Simulation summary

ZrTi2Sn (space group Cmcm) by DFT (r2SCAN) => cell volume V 321.9 Å³, number of atoms in the cell 16, volume per atom 20.12 Å³
Ca$_2$PI (space group R$\bar{3}$m) by DFT (r2SCAN) => cell volume V (hexagonal axes, Z = 3) 356.3 Å³
La3LuSc2O9 (space group P3m1) by DFT-PBEsol => unit cell volume (15 atoms) 205.7 Å³
CrFe5Al4 (space group P4/mmm) by DFT-PBEsol => unit cell volume (Z = 1) 112.7 Å³
ZnHgS$_2$ (space group P3m1) by DFT-PBEsol => cell volume 88.79 Å³, number of formula units Z 1, volume per atom 22.20 Å³
AlScY$_2$N$_4$ (space group Pmmm) by r2SCAN+SOC => unit cell volume 100.6 Å³, number of formula units Z 1
Ti$_2$MgO$_4$ (space group Cmcm) by DFT-PBEsol => unit cell volume (Z = 4) 270.0 Å³, volume per atom 9.643 Å³
Ga$_2$In$_3$N$_2$As$_3$ (space group Cm) by MACE-MPA-0 (machine-learned potential) => unit cell volume 417.7 Å³, number of atoms in the cell 20, volume per atom 20.89 Å³